First-principles data

Gd1 Nb1 Ru2 (space group Fm-3m)
functional: r2SCAN
volume of the unit cell: 280.6 Å³
number of atoms in the cell: 16
volume per atom: 17.54 Å³

Br2 Cl1 I1 In2 Tl2 (space group P4mm)
functional: PET-OMat-S (machine-learned potential)
volume of the unit cell: 282.4 Å³
number of formula units Z: 1

Mg1 N1 Ni1 (space group P4/mmm)
functional: PBEsol
volume of the unit cell (3 atoms): 34.20 Å³
volume per atom: 11.40 Å³

Mo1 Re1 V2 (space group F-43m)
functional: HSE06
volume of the unit cell: 223.0 Å³
number of atoms in the cell: 16

Fr1 Li3 S2 (space group P-3m1)
functional: r2SCAN
volume of the unit cell (6 atoms): 200.9 Å³

(CH4O)(Cl2) (space group P2_1)
functional: r2SCAN+D4
volume of the unit cell: 234.4 Å³
number of atoms in the cell: 16
volume per atom: 14.65 Å³

Mo1 S3 Se1 Ta1 (space group P3m1)
functional: LDA
volume of the unit cell: 108.9 Å³
number of formula units Z: 1

Mg1 N4 W1 Zn2 (space group I-42m)
functional: WC
volume of the unit cell: 199.7 Å³
number of formula units Z: 2